According to r2SCAN, NiCo2PdTe6 (R3) has a magnetic ordering (Curie) temperature of 258 K, a mean-field ordering temperature of 348 K, a Weiss temperature of 348 K and a magnon bandwidth of 390 meV. At the r2SCAN level, LaCu2In4 (Pnma) shows a La 5d orbital occupancy per atom of 2.4, an occupied La 5d band centre relative to E_F of -2.52 eV, a La 4f orbital occupancy per atom of 0.2, an occupied La 4f band centre relative to E_F of -1.44 eV, a Cu 3d orbital occupancy per atom of 9.7 and an occupied Cu 3d band centre relative to E_F of -3.30 eV. At the r2SCAN level, ScPt6Ga (P4/mmm) shows an EFG tensor eigenvalue V_zz for Sc of 0.11 ×10²¹ V/m², an EFG asymmetry parameter η at the Sc site of 0.00, a Sc NQCC (absolute value) of 0.580 MHz, a highest Sc NQR frequency of 0.124 MHz, an EFG tensor eigenvalue V_zz for Ga of -0.13 ×10²¹ V/m² and an EFG asymmetry parameter η at the Ga site of 0.00. At the r2SCAN level, NiPd3Zn2 (Cmmm) shows a NN Ni–Pd separation of 2.57 angstrom and a NN Pd–Zn separation of 2.59 angstrom. At the r2SCAN+rVV10 level, EuAgBi (P6_3/mmc) shows an imaginary part of the interband dielectric function at 0.5 eV of 16, an imaginary part of the interband dielectric function at 0.75 eV of 11, an imaginary part of the interband dielectric function at 1 eV of 11, an imaginary part of the interband dielectric function at 1.25 eV of 8.4, an imaginary part of the interband dielectric function at 1.5 eV of 8.3 and an imaginary part of the interband dielectric function at 2 eV of 19. According to r2SCAN+rVV10, C22H22MnN8O6S2 (P-1) has an electron effective mass m* of 12.00 mₑ. At the r2SCAN level, Ta3MnGa2C2 (P3m1) shows an EFG tensor eigenvalue V_zz for Mn of -0.29 ×10²¹ V/m², an EFG asymmetry parameter η at the Mn site of 0.00, a Mn NQCC (absolute value) of 2.31 MHz and a highest Mn NQR frequency of 0.694 MHz. According to r2SCAN+rVV10, CsGdTe2 (R-3m) has a Gd-projected spin moment magnitude from a calculation with spin-orbit coupling of 7.01 Bohr magnetons.